Computed values

In₂AgRbBr₈ (No. 2) by r2SCAN => unit cell volume (12 atoms) 379.6 Å³, volume per atom 31.63 Å³
ZnMgSe₂ (No. 123) by AM05 => unit cell volume 77.47 Å³, number of formula units Z 1
LaAcCs₂Se₃S (No. 6) by TM => unit cell volume 286.9 Å³, number of atoms in the cell 8
V₂La₂BaO₇ (No. 139) by r2SCAN => unit cell volume (24 atoms) 318.5 Å³
LiTiB (No. 63) by r2SCAN+SOC => unit cell volume 160.5 Å³, number of formula units Z 4
silica (No. 15) by PBEsol => unit cell volume (24 atoms) 311.9 Å³
AuCuBr₂ (No. 166) by PBEsol => unit-cell volume (hexagonal axes, Z = 3) 243.0 Å³
Zn₂CdO₃ (No. 8) by RPBE => unit cell volume 345.7 Å³, number of atoms in the cell 24
BaCl2F8 (I422) by r2SCAN => volume of the conventional unit cell (22 atoms) 394.0 Å³, volume per atom 17.91 Å³
AuAlSeS (P-1) by PBEsol => unit cell volume 160.4 Å³, number of formula units Z 2, volume per atom 20.05 Å³
Li2PbGeS4 (I-42m) by revPBE => conventional cell volume (Z = 2) 353.8 Å³, volume per atom 22.11 Å³
HfSiC2 (P3m1) by PBEsol => unit cell volume 51.83 Å³, number of formula units Z 1
SnPb₂CaTe₄ (No. 10) by optPBE-vdW => unit cell volume 277.9 Å³, number of atoms in the cell 8
AlScY₂O₆ (No. 187) by MACE-MPA-0 (machine-learned potential) => unit cell volume 129.8 Å³, number of formula units Z 1
Lu₄O₁₁P₂ (No. 1) by PBE => cell volume V 202.1 Å³, number of atoms in the cell 17, volume per atom 11.89 Å³
W2MoGeSi5 (Cm) by PBEsol => volume of the unit cell 245.5 Å³, number of atoms in the cell 18
GaInPSb (No. 25) by LDA => cell volume (4 atoms) 104.2 Å³
Sb₄Se₃S₃ (No. 11) by r2SCAN+rVV10 => unit-cell volume (20 atoms) 528.0 Å³
CdAg₂SiTeS₃ (No. 8) by HSE06 => cell volume 392.3 Å³, number of atoms in the cell 16
NiTi₇ (No. 229) by BEEF-vdW => cell volume V (16 atoms) 258.7 Å³, volume per atom 16.17 Å³
TaRh (Pm-3m) by LAK => volume of the conventional unit cell (Z = 1) 33.29 Å³
TaHfSiGe (No. 47) by PBE => unit cell volume 138.6 Å³, number of formula units Z 2
BiTl₂CsBr₆ (No. 14) by r2SCAN+rVV10 => volume of the conventional unit cell (Z = 2) 753.2 Å³
TcZrNaH₆ (No. 216) by r2SCAN => volume of the unit cell (36 atoms) 305.3 Å³
NbHfB₄ (No. 191) by LDA => conventional cell volume (6 atoms) 55.19 Å³
FeRb₂H₄ (No. 139) by MACE-MPA-0 (machine-learned potential) => unit-cell volume 293.2 Å³, number of atoms in the cell 14
GeSi₃ (No. 51) by GFN1-xTB (tight binding) => cell volume V (8 atoms) 179.9 Å³
Sc3Pt2CuIn3 (P-62m) by r2SCAN => cell volume (9 atoms) 169.4 Å³
manganese phosphorus triselenide (No. 148) by rev-vdW-DF2 => cell volume V (hexagonal axes) 690.0 Å³, number of formula units Z 6
Hf4SiC3 (P63/mmc) by PET-OMAD-S (machine-learned potential) => cell volume (16 atoms) 220.8 Å³
Pt₂Rb₃CsSb₄ (No. 38) by MACE-MPA-0 (machine-learned potential) => unit cell volume 759.0 Å³, number of formula units Z 2
InIrLaGe₂ (No. 129) by r2SCAN => cell volume V (10 atoms) 215.2 Å³